First-principles data

Within r²SCAN, La2Cu4Al3Sn (space group P-4m2) is found to have a spectral extent of optical hyperbolicity of 0.00 eV and an absorptive part ε2 of the interband dielectric function averaged from 800 to 2500 nm of 28.
Ca2Pd4SnSi3 (space group P-4m2) was studied in r²SCAN, where its spectral extent of optical hyperbolicity equals 0.00 eV and its absorptive part ε2 of the interband dielectric function averaged from 800 to 2500 nm equals 37.